Simulation summary

1. beta-Nb2N, wavelength: 747, thickness: 10: r²SCAN+rVV10 minimum plasma energy over polarizations 3.58 eV, E_p,mid/E_p,max of the three principal plasma energies 0.79, R at 747 nm 58 %, plasmonic quality factor −ε_1/ε_2 at 747 nm 0.00, lightness index L* 79, colour coordinate a* 1
2. monoclinic Ti2O2N in C2/c: r²SCAN minimum plasma energy over polarizations 2.53 eV, E_p,mid/E_p,max of the three principal plasma energies 0.72, solar-weighted absorptance of a planar surface 65 %, visible light transmission (VLT) at 200 nm film thickness 1 %, plasmonic quality factor −ε_1/ε_2 at 555 nm 0.00, R at 555 nm 23 %
3. LaTiN2 in P4/nmm: r²SCAN+rVV10 minimum plasma energy over polarizations 3.45 eV, E_p,mid/E_p,max of the three principal plasma energies 1, solar-weighted absorptance of a planar surface 55 %, visible light transmission (VLT) at 10 nm film thickness 78 %, plasmonic quality factor −ε_1/ε_2 at 633 nm 0.56, R at 633 nm 46 %
4. cubic CaNd3Te4 in Pm-3m: r²SCAN minimum plasma energy over polarizations 4.89 eV, E_p,mid/E_p,max of the three principal plasma energies 1, solar-weighted absorptance of a planar surface 51 %, visible light transmission (VLT) at 10 nm film thickness 86 %, plasmonic quality factor −ε_1/ε_2 at 633 nm 0.00, R at 633 nm 15 %
5. tetragonal NH4WO3 in P-4m2: r²SCAN minimum plasma energy over polarizations 5.08 eV, E_p,mid/E_p,max of the three principal plasma energies 0.95, solar-weighted absorptance of a planar surface 30 %, visible light transmission (VLT) at 10 nm film thickness 96 %, plasmonic quality factor −ε_1/ε_2 at 633 nm 6.56, R at 633 nm 87 %
6. tetragonal Pt2Si, wavelength: 633, thickness: 10: r²SCAN minimum plasma energy over polarizations 6.19 eV, E_p,mid/E_p,max of the three principal plasma energies 0.66, R at 633 nm 64 %, plasmonic quality factor −ε_1/ε_2 at 633 nm 0.36, lightness index L* 82, colour coordinate a* 1